* R-3m RbHoO2(10-11) on P4mm BaTiO3(110): r2SCAN+rVV10 work of separation 1.13 J/m², shortest distance across 1.87 Å, interface dipole -3.45 eV
* La2LuRhO6 (P2_1/c): DFT (r2SCAN) electron effective mass 1.30 m_e
* HoNiAl (P-62m), (0001) surface, ending in Ho3Ni over Ni2Al3: DFT (r2SCAN) work function 3.3 eV
* CaYCuSe2S (Cmcm): DFT (r2SCAN) electron density of states mass 0.75 m_e, effective density of conduction states at 300 K 1.6e+19 per cm³, distance to the next conduction band 0.37 eV, hole mass 1.0 m_e, hole density of states mass 1.1 m_e, effective density of valence states at 300 K 2.8e+19 per cm³
* wurtz-kesterite Ag2ZnSiS4(0 1 0) surface, top layer S, then AgZnS, from the bulk band edges: DFT (r2SCAN) surface ionization energy 6.2 eV
* Al4AsSb3 (P3m1): DFT (LDA) lowest optical phonon at the zone centre (negative if imaginary) 42.67 cm⁻¹
* Ba2SnGe3 (Fmmm): DFT (r2SCAN) mean Bader basin volume (Ba) 29.4 Å³, mean Bader basin volume (Sn) 35.9 Å³, mean Bader basin volume (Ge) 30.0 Å³
* Sn2S3Se, sheet: DFT (r2SCAN) ionization potential 6.8 eV
* Ta3Al2 (P4/mbm): PET-MAD-S 1.6 (machine-learned potential) bulk modulus 170 GPa
* SrCuTeF (P4/nmm): hybrid DFT (HSE06) theoretical smallest direct gap 2.560 eV
* iridium monosilicide/silicon (001), with As segregated at the interface: DFT (r2SCAN) interface energy 1.18 J/m²
* Zr2TaRh (P4/mmm), lattice fixed to that of Ti2TaRh: LAK theoretical band gap 0.0 eV